Computed values

formula	symmetry	observed	theory	isochoric heat capacity (50 K) [J/(mol K)]	isochoric heat capacity (100 K) [J/(mol K)]	isochoric heat capacity (200 K) [J/(mol K)]	isochoric heat capacity (298 K) [J/(mol K)]	isochoric heat capacity (600 K) [J/(mol K)]	isochoric heat capacity (1000 K) [J/(mol K)]
dibarium silicide (Ba$_2$Si)	Pnma	-	r²SCAN	41.7	60.9	70.8	72.9	74.4	74.7
Ag$_2$AsBa$_2$P	P$\bar{6}$m2	-	r²SCAN+rVV10	73.2	117.0	139.8	145.2	148.2	149.4
CGe$_3$Mo$_5$	P6$_3$/mcm	-	r²SCAN	40.5	115.2	178.2	199.8	217.8	222.3
calcium phosphide (Ca$_3$P$_2$)	Ia$\bar{3}$	Ca3P2 (phase not stated): heat capacity = 116.31 J/(mol K) (298.15 K)	r²SCAN+rVV10	25.0	68.5	104.5	115.0	122.0	124.0
Cu$_2$HgSe$_4$Si	I$\bar{4}$2m	-	r²SCAN	76.8	134.4	175.2	187.2	196.0	198.4
nickel selenite (NiSeO$_3$)	Pnma	-	r²SCAN+U	11.5	38.5	76.0	95.0	115.5	121.0
CoF$_4$Fe	P2$_1$/c	-	r²SCAN+U	21.6	61.8	109.8	128.4	144.0	147.6
HfMnO$_3$	R$\bar{3}$	-	r²SCAN+U	16.0	43.0	80.5	99.5	117.0	122.0
B$_6$Ba$_2$CoO$_{12}$	R$\bar{3}$	-	r²SCAN+U	61	147	246	313	428	481
CdCs$_4$F$_{12}$Ni$_3$	R$\bar{3}$m	-	r²SCAN+U	134	270	402	448	486	494
La$_3$Sn$_7$	Cmmm	-	r²SCAN	144	213	239	245	248	249
Zr6Ir7Al16	Fm-3m	-	r²SCAN	145	357	571	647	702	716